1. Li2CuO2 (space group Immm, orthorhombic), at 600 K: r2SCAN κ_L,a 17 W m⁻¹ K⁻¹, κ_ph ∥ b 7.1 W m⁻¹ K⁻¹, κ_L along c 8.7 W m⁻¹ K⁻¹
2. LaCr4Se8 (space group R-3m, rhombohedral), at 300 K: r2SCAN (remark: metallic, and in good metals electrons carry most of the heat; the lattice part leaves out scattering by electrons, so may be too high) κ_L,a 3.3 W m⁻¹ K⁻¹, κ_ph ∥ b 3.3 W m⁻¹ K⁻¹, κ_L along c 1.5 W m⁻¹ K⁻¹